crystal; functional; remark; result
amorphous Co63B27W10; r²SCAN; a learned potential made the glass; "harmonic specific heat at 500 K 0.398 J/g·K; harmonic specific heat at 600 K 0.406 J/g·K"
amorphous Ge₂₀Se₃₀Si₅₀; r2SCAN+rVV10; a learned potential made the glass; "harmonic specific heat at 100 K 0.234 J/g·K; harmonic specific heat at 150 K 0.311 J/g·K; harmonic specific heat at 200 K 0.362 J/g·K; harmonic specific heat at 250 K 0.395 J/g·K; harmonic specific heat at 300 K 0.416 J/g·K; harmonic specific heat at 400 K 0.440 J/g·K"
amorphous Hf₀.₅Ba₀.₂₄Si₀.₁₈La₀.₀₈O₀.₈₂N₀.₆; r2SCAN+rVV10; a learned potential made the glass; "harmonic specific heat at 500 K 0.335 J/g·K; harmonic specific heat at 600 K 0.347 J/g·K"
Fe₇₅P₁₅C₁₀ glass; r²SCAN; a learned potential made the glass; "harmonic specific heat at 100 K 0.244 J/g·K; harmonic specific heat at 150 K 0.342 J/g·K; harmonic specific heat at 200 K 0.399 J/g·K; harmonic specific heat at 250 K 0.434 J/g·K; harmonic specific heat at 300 K 0.457 J/g·K; harmonic specific heat at 400 K 0.483 J/g·K"
amorphous Se₇₆As₂₄; r2SCAN+rVV10; a learned potential made the glass; "harmonic specific heat at 100 K 0.227 J/g·K; harmonic specific heat at 150 K 0.268 J/g·K; harmonic specific heat at 200 K 0.288 J/g·K; harmonic specific heat at 250 K 0.298 J/g·K; harmonic specific heat at 300 K 0.304 J/g·K; harmonic specific heat at 400 K 0.311 J/g·K"
amorphous B₀.₅₈Si₀.₄₂O₁.₅₄N₀.₁₂; r2SCAN+rVV10; "a learned potential made the glass; the cells have voids"; "harmonic specific heat at 100 K 0.295 J/g·K; harmonic specific heat at 150 K 0.446 J/g·K; harmonic specific heat at 200 K 0.580 J/g·K; harmonic specific heat at 250 K 0.698 J/g·K; harmonic specific heat at 300 K 0.802 J/g·K; harmonic specific heat at 400 K 0.970 J/g·K"
amorphous Hf₀.₇₉La₀.₂₁O₁.₇N₀.₁₃; r2SCAN+rVV10; a learned potential made the glass; "harmonic specific heat at 100 K 0.124 J/g·K; harmonic specific heat at 150 K 0.179 J/g·K; harmonic specific heat at 200 K 0.222 J/g·K; harmonic specific heat at 250 K 0.253 J/g·K; harmonic specific heat at 300 K 0.275 J/g·K; harmonic specific heat at 400 K 0.304 J/g·K"
amorphous As₅₀Se₃₂In₁₀Ge₈; r2SCAN+rVV10; a learned potential made the glass; "harmonic specific heat at 500 K 0.306 J/g·K; harmonic specific heat at 600 K 0.308 J/g·K"
amorphous Se₇₆S₁₄Ge₁₀; r2SCAN+rVV10; a learned potential made the glass; "harmonic specific heat at 500 K 0.340 J/g·K; harmonic specific heat at 600 K 0.342 J/g·K"
amorphous ZnO–SiO₂–SnO₂ (75 mol% ZnO, 17 mol% SiO₂, 8 mol% SnO₂); r2SCAN+rVV10; a learned potential made the glass; "harmonic specific heat at 500 K 0.596 J/g·K; harmonic specific heat at 600 K 0.617 J/g·K"
amorphous S₆₇Sb₃₃; r2SCAN+rVV10; a learned potential made the glass; "harmonic specific heat at 100 K 0.244 J/g·K; harmonic specific heat at 150 K 0.305 J/g·K; harmonic specific heat at 200 K 0.340 J/g·K; harmonic specific heat at 250 K 0.359 J/g·K; harmonic specific heat at 300 K 0.372 J/g·K; harmonic specific heat at 400 K 0.385 J/g·K"
amorphous Hf₀.₅₄La₀.₄₆O₁.₀₂N₀.₅; r2SCAN+rVV10; a learned potential made the glass; "harmonic specific heat at 500 K 0.313 J/g·K; harmonic specific heat at 600 K 0.321 J/g·K"
amorphous Se₅₆Si₃₆Ge₈; r2SCAN+rVV10; a learned potential made the glass; "harmonic specific heat at 100 K 0.228 J/g·K; harmonic specific heat at 150 K 0.288 J/g·K; harmonic specific heat at 200 K 0.327 J/g·K; harmonic specific heat at 250 K 0.352 J/g·K; harmonic specific heat at 300 K 0.368 J/g·K; harmonic specific heat at 400 K 0.387 J/g·K"
amorphous Si11As6Se83; r2SCAN+rVV10; a learned potential made the glass; "harmonic specific heat at 100 K 0.227 J/g·K; harmonic specific heat at 150 K 0.271 J/g·K; harmonic specific heat at 200 K 0.295 J/g·K; harmonic specific heat at 250 K 0.309 J/g·K; harmonic specific heat at 300 K 0.318 J/g·K; harmonic specific heat at 400 K 0.327 J/g·K"
amorphous Se₄₀Sb₃₉Ge₂₁; r2SCAN+rVV10; a learned potential made the glass; "harmonic specific heat at 100 K 0.198 J/g·K; harmonic specific heat at 150 K 0.229 J/g·K; harmonic specific heat at 200 K 0.243 J/g·K; harmonic specific heat at 250 K 0.250 J/g·K; harmonic specific heat at 300 K 0.254 J/g·K; harmonic specific heat at 400 K 0.259 J/g·K"
W₇₄Ni₂₆ glass; r²SCAN; a learned potential made the glass; "harmonic specific heat at 100 K 0.111 J/g·K; harmonic specific heat at 150 K 0.136 J/g·K; harmonic specific heat at 200 K 0.147 J/g·K; harmonic specific heat at 250 K 0.153 J/g·K; harmonic specific heat at 300 K 0.157 J/g·K; harmonic specific heat at 400 K 0.160 J/g·K"
amorphous SiO₂–SrO (60 mol% SiO₂, 40 mol% SrO); r2SCAN+rVV10; a learned potential made the glass; "harmonic specific heat at 500 K 0.696 J/g·K; harmonic specific heat at 600 K 0.731 J/g·K"
amorphous Ge₃₈Te₃₂Ga₃₀; r2SCAN+rVV10; a learned potential made the glass; "harmonic specific heat at 500 K 0.274 J/g·K; harmonic specific heat at 600 K 0.276 J/g·K"
amorphous Zr₆₃N₃₇; r²SCAN; "a learned potential made the glass; some cells are partly ordered"; "harmonic specific heat at 500 K 0.373 J/g·K; harmonic specific heat at 600 K 0.380 J/g·K"
amorphous Se₄₅Si₃₁As₂₄; r2SCAN+rVV10; a learned potential made the glass; "harmonic specific heat at 100 K 0.224 J/g·K; harmonic specific heat at 150 K 0.284 J/g·K; harmonic specific heat at 200 K 0.321 J/g·K; harmonic specific heat at 250 K 0.344 J/g·K; harmonic specific heat at 300 K 0.359 J/g·K; harmonic specific heat at 400 K 0.376 J/g·K"
amorphous Sb2Se3; r2SCAN+rVV10; a learned potential made the glass; "harmonic specific heat at 500 K 0.256 J/g·K; harmonic specific heat at 600 K 0.257 J/g·K"
amorphous Al₀.₉Mg₀.₁O₀.₅₈N₀.₅₈; r2SCAN+rVV10; a learned potential made the glass; "harmonic specific heat at 500 K 1.01 J/g·K; harmonic specific heat at 600 K 1.07 J/g·K"
amorphous Ge₅₀Te₃₉Si₁₁; r2SCAN+rVV10; a learned potential made the glass; "harmonic specific heat at 500 K 0.274 J/g·K; harmonic specific heat at 600 K 0.276 J/g·K"
amorphous Se₇₅S₁₆Ge₉; r2SCAN+rVV10; a learned potential made the glass; "harmonic specific heat at 500 K 0.343 J/g·K; harmonic specific heat at 600 K 0.346 J/g·K"